Simulation summary

Calculations on Zr8Pt2AgAu (#139) (ε_biax = -0.8% in the (100) plane) with r²SCAN (remark: without LO-TO splitting) yield a highest Γ-point phonon frequency of 236 cm⁻¹.
With PET-MAD-S 1.6 (machine-learned potential), we obtain for Pb2Zn2SnSe5 (#160) (remark: doubtful: it relaxed to a cell whose proportions differ from the given one's by over 8%; without LO-TO splitting) a highest Γ-point phonon frequency of 207 cm⁻¹.
With r²SCAN, we obtain for La3O3S (R-3) (remark: without LO-TO splitting) a highest Γ-point phonon frequency of 443 cm⁻¹.
With PET-OMat-S (machine-learned potential), we obtain for RhPt2Sn (#123) (remark: without LO-TO splitting) a highest Γ-point phonon frequency of 184 cm⁻¹.
Calculations on cubic Pb2ScNbO6 (#225) with PBEsol (remark: without LO-TO splitting) yield a highest Γ-point phonon frequency of 830 cm⁻¹.
With r2SCAN+rVV10, we obtain for KMnSb (#129) (remark: without LO-TO splitting) a highest Γ-point phonon frequency of 201 cm⁻¹.
With PET-OMat-S (machine-learned potential), we obtain for Ti3NbAl2 (#123) (remark: without LO-TO splitting) a highest Γ-point phonon frequency of 305 cm⁻¹.
With PET-OMat-S (machine-learned potential), we obtain for B5Al2Sb7 (I-4m2) (remark: without LO-TO splitting) a highest Γ-point phonon frequency of 572 cm⁻¹.